| Formula | Space group | Case | Theory | Electronic heat capacity coefficient γ [mJ/(mol K²)] |
|---|---|---|---|---|
| IrMn | P4/mmm | applied [110]–[001] shear of +3.6% | PBEsol+DMFT | 22.76 |